At the r2SCAN meta-GGA level, CaTa2O6 (Pnma, #62) shows a lattice thermal conductivity κa at 300 K from r2SCAN BTE calculations of 4.26 W m⁻¹ K⁻¹, a κ_lat,b (300 K, BTE, r2SCAN) of 9.80 W m⁻¹ K⁻¹, a c-axis lattice thermal conductivity at 300 K from the Boltzmann transport equation with r2SCAN of 3.69 W m⁻¹ K⁻¹, a thermal-conductivity-weighted median phonon mean free path at 300 K from r2SCAN BTE calculations of 24.0 nm, a r2SCAN-BTE orientationally averaged lattice thermal conductivity at 300 K in the isotopically pure limit of 5.97 W m⁻¹ K⁻¹ and a four-phonon contribution to the total scattering rate of heat-carrying phonons at 300 K (BTE, r2SCAN) of 5.4 %.
According to r2SCAN meta-GGA, LiBaSb (P6_3/mmc, #194) has a lattice thermal conductivity κa at 300 K from r2SCAN BTE calculations of 3.70 W m⁻¹ K⁻¹, a κ_lat,b (300 K, BTE, r2SCAN) of 3.70 W m⁻¹ K⁻¹, a c-axis lattice thermal conductivity at 300 K from the Boltzmann transport equation with r2SCAN of 3.16 W m⁻¹ K⁻¹, a thermal-conductivity-weighted median phonon mean free path at 300 K from r2SCAN BTE calculations of 25.2 nm, a r2SCAN-BTE orientationally averaged lattice thermal conductivity at 300 K in the isotopically pure limit of 3.61 W m⁻¹ K⁻¹ and a four-phonon contribution to the total scattering rate of heat-carrying phonons at 300 K (BTE, r2SCAN) of 26.4 %.
At the r2SCAN meta-GGA level, Mg6Ge2Si (Immm, #71) shows a lattice thermal conductivity κa at 300 K from r2SCAN BTE calculations of 7.11 W m⁻¹ K⁻¹, a κ_lat,b (300 K, BTE, r2SCAN) of 6.81 W m⁻¹ K⁻¹, a c-axis lattice thermal conductivity at 300 K from the Boltzmann transport equation with r2SCAN of 6.04 W m⁻¹ K⁻¹, a thermal-conductivity-weighted median phonon mean free path at 300 K from r2SCAN BTE calculations of 27.6 nm, a r2SCAN-BTE orientationally averaged lattice thermal conductivity at 300 K in the isotopically pure limit of 6.97 W m⁻¹ K⁻¹ and a four-phonon contribution to the total scattering rate of heat-carrying phonons at 300 K (BTE, r2SCAN) of 5.5 %.
At the r2SCAN meta-GGA level, CdBe3Se4 (R3m, #160) shows a lattice thermal conductivity κa at 300 K from r2SCAN BTE calculations of 13.58 W m⁻¹ K⁻¹, a κ_lat,b (300 K, BTE, r2SCAN) of 13.58 W m⁻¹ K⁻¹, a c-axis lattice thermal conductivity at 300 K from the Boltzmann transport equation with r2SCAN of 5.91 W m⁻¹ K⁻¹, a thermal-conductivity-weighted median phonon mean free path at 300 K from r2SCAN BTE calculations of 35.3 nm, a r2SCAN-BTE orientationally averaged lattice thermal conductivity at 300 K in the isotopically pure limit of 12.11 W m⁻¹ K⁻¹ and a four-phonon contribution to the total scattering rate of heat-carrying phonons at 300 K (BTE, r2SCAN) of 12.3 %.
At the r2SCAN meta-GGA level, Ca4Bi2O9 (P-3c1, #165) shows a lattice thermal conductivity κa at 300 K from r2SCAN BTE calculations of 6.17 W m⁻¹ K⁻¹, a κ_lat,b (300 K, BTE, r2SCAN) of 6.17 W m⁻¹ K⁻¹, a c-axis lattice thermal conductivity at 300 K from the Boltzmann transport equation with r2SCAN of 5.36 W m⁻¹ K⁻¹, a thermal-conductivity-weighted median phonon mean free path at 300 K from r2SCAN BTE calculations of 77.0 nm, a r2SCAN-BTE orientationally averaged lattice thermal conductivity at 300 K in the isotopically pure limit of 5.96 W m⁻¹ K⁻¹ and a four-phonon contribution to the total scattering rate of heat-carrying phonons at 300 K (BTE, r2SCAN) of 3.4 %.
According to r2SCAN meta-GGA, MgGe2O5 (Cmcm, #63) has a lattice thermal conductivity κa at 300 K from r2SCAN BTE calculations of 6.23 W m⁻¹ K⁻¹, a κ_lat,b (300 K, BTE, r2SCAN) of 7.00 W m⁻¹ K⁻¹, a c-axis lattice thermal conductivity at 300 K from the Boltzmann transport equation with r2SCAN of 7.16 W m⁻¹ K⁻¹, a thermal-conductivity-weighted median phonon mean free path at 300 K from r2SCAN BTE calculations of 48.9 nm, a r2SCAN-BTE orientationally averaged lattice thermal conductivity at 300 K in the isotopically pure limit of 6.85 W m⁻¹ K⁻¹ and a four-phonon contribution to the total scattering rate of heat-carrying phonons at 300 K (BTE, r2SCAN) of 8.7 %.
According to r2SCAN meta-GGA, wurtz-stannite Cu2MnSiS4 (remark: without scattering by spins) has a lattice thermal conductivity κa at 300 K from r2SCAN BTE calculations of 4.58 W m⁻¹ K⁻¹, a κ_lat,b (300 K, BTE, r2SCAN) of 4.03 W m⁻¹ K⁻¹, a c-axis lattice thermal conductivity at 300 K from the Boltzmann transport equation with r2SCAN of 5.02 W m⁻¹ K⁻¹, a r2SCAN-BTE orientationally averaged lattice thermal conductivity at 300 K in the isotopically pure limit of 4.56 W m⁻¹ K⁻¹ and a lattice thermal conductivity along the most conductive direction at 300 K (BTE, r2SCAN) of 5.02 W m⁻¹ K⁻¹.
At the r2SCAN meta-GGA level, TaSbO4 (P-1, #2) shows a lattice thermal conductivity κa at 300 K from r2SCAN BTE calculations of 2.00 W m⁻¹ K⁻¹, a κ_lat,b (300 K, BTE, r2SCAN) of 2.19 W m⁻¹ K⁻¹, a c-axis lattice thermal conductivity at 300 K from the Boltzmann transport equation with r2SCAN of 1.86 W m⁻¹ K⁻¹, a thermal-conductivity-weighted median phonon mean free path at 300 K from r2SCAN BTE calculations of 19.2 nm, a r2SCAN-BTE orientationally averaged lattice thermal conductivity at 300 K in the isotopically pure limit of 2.04 W m⁻¹ K⁻¹ and a four-phonon contribution to the total scattering rate of heat-carrying phonons at 300 K (BTE, r2SCAN) of 15.9 %.
At the r2SCAN+rVV10 level, rocksalt MgSe (Fm-3m, #225) shows a lattice thermal conductivity κa at 300 K from r2SCAN BTE calculations of 12.14 W m⁻¹ K⁻¹, a κ_lat,b (300 K, BTE, r2SCAN) of 12.14 W m⁻¹ K⁻¹, a c-axis lattice thermal conductivity at 300 K from the Boltzmann transport equation with r2SCAN of 12.14 W m⁻¹ K⁻¹, a thermal-conductivity-weighted median phonon mean free path at 300 K from r2SCAN BTE calculations of 102.6 nm, a r2SCAN-BTE orientationally averaged lattice thermal conductivity at 300 K in the isotopically pure limit of 12.57 W m⁻¹ K⁻¹ and a four-phonon contribution to the total scattering rate of heat-carrying phonons at 300 K (BTE, r2SCAN) of 19.5 %.
According to r2SCAN meta-GGA, Sr2GaTaO6 (I4/m, #87) has a lattice thermal conductivity κa at 300 K from r2SCAN BTE calculations of 4.16 W m⁻¹ K⁻¹, a κ_lat,b (300 K, BTE, r2SCAN) of 4.16 W m⁻¹ K⁻¹, a c-axis lattice thermal conductivity at 300 K from the Boltzmann transport equation with r2SCAN of 5.02 W m⁻¹ K⁻¹, a thermal-conductivity-weighted median phonon mean free path at 300 K from r2SCAN BTE calculations of 3.2 nm, a r2SCAN-BTE orientationally averaged lattice thermal conductivity at 300 K in the isotopically pure limit of 4.45 W m⁻¹ K⁻¹ and a four-phonon contribution to the total scattering rate of heat-carrying phonons at 300 K (BTE, r2SCAN) of 14.8 %.
According to r2SCAN meta-GGA, SrCu2O2 (I41/amd) has a lattice thermal conductivity κa at 300 K from r2SCAN BTE calculations of 2.41 W m⁻¹ K⁻¹, a κ_lat,b (300 K, BTE, r2SCAN) of 2.41 W m⁻¹ K⁻¹, a c-axis lattice thermal conductivity at 300 K from the Boltzmann transport equation with r2SCAN of 2.65 W m⁻¹ K⁻¹, a thermal-conductivity-weighted median phonon mean free path at 300 K from r2SCAN BTE calculations of 9.1 nm, a r2SCAN-BTE orientationally averaged lattice thermal conductivity at 300 K in the isotopically pure limit of 2.50 W m⁻¹ K⁻¹ and a four-phonon contribution to the total scattering rate of heat-carrying phonons at 300 K (BTE, r2SCAN) of 20.6 %.
At the r2SCAN meta-GGA level, Ga2GeTe (I-42d) shows a lattice thermal conductivity κa at 300 K from r2SCAN BTE calculations of 10.12 W m⁻¹ K⁻¹, a κ_lat,b (300 K, BTE, r2SCAN) of 10.12 W m⁻¹ K⁻¹, a c-axis lattice thermal conductivity at 300 K from the Boltzmann transport equation with r2SCAN of 9.20 W m⁻¹ K⁻¹, a thermal-conductivity-weighted median phonon mean free path at 300 K from r2SCAN BTE calculations of 91.9 nm, a r2SCAN-BTE orientationally averaged lattice thermal conductivity at 300 K in the isotopically pure limit of 10.10 W m⁻¹ K⁻¹ and a four-phonon contribution to the total scattering rate of heat-carrying phonons at 300 K (BTE, r2SCAN) of 10.0 %.
According to r2SCAN meta-GGA, Na2GeTeO6 (P-31c) has a lattice thermal conductivity κa at 300 K from r2SCAN BTE calculations of 10.62 W m⁻¹ K⁻¹, a κ_lat,b (300 K, BTE, r2SCAN) of 10.62 W m⁻¹ K⁻¹, a c-axis lattice thermal conductivity at 300 K from the Boltzmann transport equation with r2SCAN of 3.21 W m⁻¹ K⁻¹, a thermal-conductivity-weighted median phonon mean free path at 300 K from r2SCAN BTE calculations of 34.5 nm, a r2SCAN-BTE orientationally averaged lattice thermal conductivity at 300 K in the isotopically pure limit of 8.24 W m⁻¹ K⁻¹ and a four-phonon contribution to the total scattering rate of heat-carrying phonons at 300 K (BTE, r2SCAN) of 7.2 %.
At the r2SCAN+rVV10 level, ZnGaAsS (R3m, #160) shows a lattice thermal conductivity κa at 300 K from r2SCAN BTE calculations of 22.80 W m⁻¹ K⁻¹, a κ_lat,b (300 K, BTE, r2SCAN) of 22.80 W m⁻¹ K⁻¹, a c-axis lattice thermal conductivity at 300 K from the Boltzmann transport equation with r2SCAN of 21.70 W m⁻¹ K⁻¹, a thermal-conductivity-weighted median phonon mean free path at 300 K from r2SCAN BTE calculations of 206.8 nm, a r2SCAN-BTE orientationally averaged lattice thermal conductivity at 300 K in the isotopically pure limit of 23.09 W m⁻¹ K⁻¹ and a four-phonon contribution to the total scattering rate of heat-carrying phonons at 300 K (BTE, r2SCAN) of 10.4 %.
According to r2SCAN meta-GGA, α-ThSiO4 has a lattice thermal conductivity κa at 300 K from r2SCAN BTE calculations of 14.17 W m⁻¹ K⁻¹, a κ_lat,b (300 K, BTE, r2SCAN) of 14.17 W m⁻¹ K⁻¹, a c-axis lattice thermal conductivity at 300 K from the Boltzmann transport equation with r2SCAN of 17.77 W m⁻¹ K⁻¹, a thermal-conductivity-weighted median phonon mean free path at 300 K from r2SCAN BTE calculations of 92.7 nm, a r2SCAN-BTE orientationally averaged lattice thermal conductivity at 300 K in the isotopically pure limit of 15.41 W m⁻¹ K⁻¹ and a four-phonon contribution to the total scattering rate of heat-carrying phonons at 300 K (BTE, r2SCAN) of 4.1 %.
According to r2SCAN meta-GGA, Zn3MoN4 (Pmn21) has a lattice thermal conductivity κa at 300 K from r2SCAN BTE calculations of 30.37 W m⁻¹ K⁻¹, a κ_lat,b (300 K, BTE, r2SCAN) of 28.99 W m⁻¹ K⁻¹, a c-axis lattice thermal conductivity at 300 K from the Boltzmann transport equation with r2SCAN of 35.11 W m⁻¹ K⁻¹, a thermal-conductivity-weighted median phonon mean free path at 300 K from r2SCAN BTE calculations of 221.2 nm, a r2SCAN-BTE orientationally averaged lattice thermal conductivity at 300 K in the isotopically pure limit of 33.86 W m⁻¹ K⁻¹ and a four-phonon contribution to the total scattering rate of heat-carrying phonons at 300 K (BTE, r2SCAN) of 7.0 %.
According to r2SCAN+rVV10, Tl2ThTe3 (C2/m, #12) has a lattice thermal conductivity κa at 300 K from r2SCAN BTE calculations of 0.86 W m⁻¹ K⁻¹, a κ_lat,b (300 K, BTE, r2SCAN) of 0.73 W m⁻¹ K⁻¹, a c-axis lattice thermal conductivity at 300 K from the Boltzmann transport equation with r2SCAN of 0.70 W m⁻¹ K⁻¹, a thermal-conductivity-weighted median phonon mean free path at 300 K from r2SCAN BTE calculations of 21.1 nm, a r2SCAN-BTE orientationally averaged lattice thermal conductivity at 300 K in the isotopically pure limit of 0.75 W m⁻¹ K⁻¹ and a four-phonon contribution to the total scattering rate of heat-carrying phonons at 300 K (BTE, r2SCAN) of 16.1 %.
According to r2SCAN meta-GGA, MgGa2SnN4 (I-42m, #121) has a lattice thermal conductivity κa at 300 K from r2SCAN BTE calculations of 65.85 W m⁻¹ K⁻¹, a κ_lat,b (300 K, BTE, r2SCAN) of 65.85 W m⁻¹ K⁻¹, a c-axis lattice thermal conductivity at 300 K from the Boltzmann transport equation with r2SCAN of 67.98 W m⁻¹ K⁻¹, a thermal-conductivity-weighted median phonon mean free path at 300 K from r2SCAN BTE calculations of 296.8 nm, a r2SCAN-BTE orientationally averaged lattice thermal conductivity at 300 K in the isotopically pure limit of 73.74 W m⁻¹ K⁻¹ and a four-phonon contribution to the total scattering rate of heat-carrying phonons at 300 K (BTE, r2SCAN) of 2.7 %.
At the r2SCAN meta-GGA level, Al4SiO8 (C2/m, #12) shows a lattice thermal conductivity κa at 300 K from r2SCAN BTE calculations of 17.21 W m⁻¹ K⁻¹, a κ_lat,b (300 K, BTE, r2SCAN) of 41.48 W m⁻¹ K⁻¹, a c-axis lattice thermal conductivity at 300 K from the Boltzmann transport equation with r2SCAN of 22.65 W m⁻¹ K⁻¹, a thermal-conductivity-weighted median phonon mean free path at 300 K from r2SCAN BTE calculations of 50.4 nm, a r2SCAN-BTE orientationally averaged lattice thermal conductivity at 300 K in the isotopically pure limit of 27.88 W m⁻¹ K⁻¹ and a four-phonon contribution to the total scattering rate of heat-carrying phonons at 300 K (BTE, r2SCAN) of 3.4 %.
According to r2SCAN+rVV10, geikielite (MgTiO3) (R-3, #148) has a lattice thermal conductivity κa at 300 K from r2SCAN BTE calculations of 13.37 W m⁻¹ K⁻¹, a κ_lat,b (300 K, BTE, r2SCAN) of 13.37 W m⁻¹ K⁻¹, a c-axis lattice thermal conductivity at 300 K from the Boltzmann transport equation with r2SCAN of 12.35 W m⁻¹ K⁻¹, a thermal-conductivity-weighted median phonon mean free path at 300 K from r2SCAN BTE calculations of 53.0 nm, a r2SCAN-BTE orientationally averaged lattice thermal conductivity at 300 K in the isotopically pure limit of 13.19 W m⁻¹ K⁻¹ and a four-phonon contribution to the total scattering rate of heat-carrying phonons at 300 K (BTE, r2SCAN) of 4.1 %. Experiment gives it a thermal conductivity of 7.53 W/(m K) (commercial dielectric ceramic grade) and a thermal conductivity of 6.7 W/(m K) (ceramic, 298 K, 1.7% porosity).
According to r2SCAN meta-GGA, InGaN2 (Pmc2_1, #26) has a lattice thermal conductivity κa at 300 K from r2SCAN BTE calculations of 87.44 W m⁻¹ K⁻¹, a κ_lat,b (300 K, BTE, r2SCAN) of 62.54 W m⁻¹ K⁻¹, a c-axis lattice thermal conductivity at 300 K from the Boltzmann transport equation with r2SCAN of 70.17 W m⁻¹ K⁻¹, a thermal-conductivity-weighted median phonon mean free path at 300 K from r2SCAN BTE calculations of 272.7 nm, a r2SCAN-BTE orientationally averaged lattice thermal conductivity at 300 K in the isotopically pure limit of 77.24 W m⁻¹ K⁻¹ and a four-phonon contribution to the total scattering rate of heat-carrying phonons at 300 K (BTE, r2SCAN) of 5.0 %.
According to r2SCAN+rVV10, AgHg2GaTe4 (Pmn2_1, #31) has a lattice thermal conductivity κa at 300 K from r2SCAN BTE calculations of 0.51 W m⁻¹ K⁻¹, a κ_lat,b (300 K, BTE, r2SCAN) of 0.37 W m⁻¹ K⁻¹, a c-axis lattice thermal conductivity at 300 K from the Boltzmann transport equation with r2SCAN of 0.50 W m⁻¹ K⁻¹, a thermal-conductivity-weighted median phonon mean free path at 300 K from r2SCAN BTE calculations of 11.9 nm, a r2SCAN-BTE orientationally averaged lattice thermal conductivity at 300 K in the isotopically pure limit of 0.46 W m⁻¹ K⁻¹ and a four-phonon contribution to the total scattering rate of heat-carrying phonons at 300 K (BTE, r2SCAN) of 34.0 %.
According to r2SCAN meta-GGA, fergusonite GdTaO4 (C2/c, #15) (remark: without scattering by spins) has a lattice thermal conductivity κa at 300 K from r2SCAN BTE calculations of 6.22 W m⁻¹ K⁻¹, a κ_lat,b (300 K, BTE, r2SCAN) of 4.34 W m⁻¹ K⁻¹, a c-axis lattice thermal conductivity at 300 K from the Boltzmann transport equation with r2SCAN of 6.26 W m⁻¹ K⁻¹, a r2SCAN-BTE orientationally averaged lattice thermal conductivity at 300 K in the isotopically pure limit of 5.49 W m⁻¹ K⁻¹ and a maximum over directions of the r2SCAN lattice thermal conductivity (LTC) at 300 K of 6.34 W m⁻¹ K⁻¹.